{"formula": "N3NbTaTi", "sg": "#156", "xc": "r2SCAN", "unit cell volume (6 atoms) [Å³]": 61.98}
{"formula": "defect chalcopyrite CdGa2S4", "sg": "I-4", "xc": "PET-MAD-S 1.6 (machine-learned potential)", "volume of the unit cell (Z = 2) [Å³]": 319.6}
{"formula": "B6Ca10Ge16O51", "sg": "#32", "xc": "r²SCAN+D4", "unit cell volume (166 atoms) [Å³]": 1868}
{"formula": "Ca5Ni2O8", "sg": "#71", "xc": "r2SCAN", "unit cell volume [Å³]": 386.7, "number of atoms in the cell": 30}
{"formula": "CaCrSe4", "sg": "#141", "xc": "PBEsol", "volume of the unit cell (24 atoms) [Å³]": 649.3, "volume per atom [Å³]": 27.05}
{"formula": "RuTa", "sg": "#15", "xc": "PBEsol", "unit cell volume (Z = 4) [Å³]": 125.0}
{"formula": "GaY", "sg": "#63", "xc": "r2SCAN", "volume of the unit cell [Å³]": 191.1, "number of formula units Z": 4}
{"formula": "GeLi4O6Si", "sg": "#8", "xc": "PBEsol", "unit cell volume [Å³]": 245.4, "number of formula units Z": 2}